Simulation summary

| compound | symmetry | case | theory | remark | result | experiment |
|---|---|---|---|---|---|---|
| MoCr2Si6 | C222 | -2.4% biaxial strain in the (001) plane | PET-OMAD-S+D3(BJ) (machine-learned potential) | - | energy difference ΔE with respect to the unstrained lattice 20.68 meV atom⁻¹; average in-plane normal stress (+ tensile, − compressive) -12.46 GPa | - |
| Si2GeSn | Pmm2 | - | PW91 | doubtful: the gap is so narrow that the bands may be crossed or inverted | theoretical Eg^dir 0.338 eV | - |
| Ti2VCN2 | I4/mmm | - | PBEsol | - | lowest q = 0 optical phonon frequency ν_opt (minus sign if imaginary) 227.7 cm⁻¹; phonon contribution to the basal-plane electrical resistivity at 300 K 18.62 uOhm cm; phonon-limited resistivity along the c axis at 300 K 65.36 uOhm cm; EPC constant λ 0.631; electron mean free path λ (300 K) 3.780 nm | - |
| tetragonal YNi₂B₂C (yttrium nickel borocarbide) | I4/mmm, tetragonal | - | PBE | - | mean atomic volume 10.9 Å^3/atom | - |
| tetragonal GeSi₅ | I4̄m2, tetragonal | P-on-Si substitution (site 1 of 3), 1 of 25 replaced | LDA | doubtful: it includes the strain energy of another functional's geometry | substitution energy E_sub 0.23 eV | - |
| cubic Li₃Sn | Fm3̄m, cubic | - | r2SCAN | - | minimum ħω_p over polarizations 5.86 eV; planar-surface αs 33 %; plasmonic quality factor −ε1/ε2 at 800 nm 6.02; optical reflectivity at a wavelength of 800 nm 91 %; T_vis (daylight, 10 nm thick film) 90 %; reflectivity difference ΔR between polarisations at λ = 800 nm 0 points | - |
| orthorhombic NaB₃O₅ (sodium triborate) | C222₁, orthorhombic | spin-unpolarized | r2SCAN+rVV10 | - | G-modulus 36.6 GPa; Young modulus 96.2 GPa | - |
| rhombohedral MoSeTe | R3m, rhombohedral | two-dimensional structure, 4 monolayers | LDA | - | cleaving energy 0.33 J/m^2 | - |
| rhombohedral AlBN₂ | R3m, rhombohedral | +1.5% isotropic strain within the (0001) plane | PBEsol | - | mean atomic volume 8.4 Å^3/atom | - |
| chalcopyrite cadmium germanium arsenide | - | - | PBEsol | - | lattice constant a 5.951 angstrom; lattice constant c 11.32 angstrom; crystal density 5.547 g/cc; avg. NN distance rNN 2.494 angstrom | a = 5.943, c = 11.217 Å (chalcopyrite, 298 K), density 5.61 g/cm³ (298 K, pycnometry) |
| In2TeSe | - | sheet, two layers, parallel, Se over a hollow | SevenNet-l3i5+D3(BJ) (machine-learned potential) | - | binding energy per unit area between the two layers 0.253 J/m^2 | - |
| TiO(SeO4) | Cc | window: 700 1400 | r2SCAN+rVV10 | with a line 87% as strong at 779 cm⁻¹ | frequency of the most intense Raman mode in the 700–1400 cm⁻¹ range 949 cm⁻¹ | - |